Task: estimate the r2SCAN result for the (001) surface of BeCd3S4 (space group I-42m, No. 121) (outermost layer half a layer of Cd, subsurface 2 S).
Answer: E_surf 0.74 J/m²

Task: estimate the r2SCAN result for the (210) surface of BeCo2Hf (space group Fm-3m, No. 225).
Answer: E_surf 2.34 J/m²